Computed values

Formula, Space group, Case, Functional, Surface ionization energy [eV]
AgCSO3F3, R-3, "(11-20) surface, ending in half a plane of Ag2C2S2 over F, from the bulk band edges", r²SCAN+rVV10, 6.7
GeSb4S7, "P21/m, monoclinic", "(001) face, outermost layer S, subsurface Sb, from the bulk band edges", r²SCAN+rVV10, 5.6
CdHg4Se2Te3, "R3m, rhombohedral", "(11-20) face, 6.8 Å film", HSE12s, 5.6
alpha-VO(SO4), -, "(001) face, outermost layer O, subsurface 4 O, from the bulk band edges", r²SCAN+U+rVV10, 7.1
ordered In0.2Al0.8N, "P21, monoclinic", (100) face, r²SCAN+rVV10, 5.5
SrIr2P2, "P3221, trigonal", "(10-11) face, outermost layer P, subsurface Ir, from the bulk band edges", HSE06, 4.4
Mg2CdZnS4, "I-42m, tetragonal", "(102) face, outermost layer Mg2CdZnS4, subsurface Mg2CdZnS4, from the bulk band edges", r2SCAN, 6.6
IrF3, "R-3c, rhombohedral", "(10-11) face, outermost layer a half layer of Ir, subsurface F, from the bulk band edges", r2SCAN, 7.2
Rb2ZrF6, "P-3m1, trigonal", "(01-11) face, outermost layer 2 F, subsurface F, from the bulk band edges", HSE06, 10.4
zircon GdVO4, -, (100) face, r²SCAN+U, 7.5
Ge5Si11, P1, "(001) surface, ending in half a plane of Ge over Si, Ge and Si, from the bulk band edges", HSE06, 5.1
MgBeSi2As4, "I-4, tetragonal", (100) face, r2SCAN, 4.9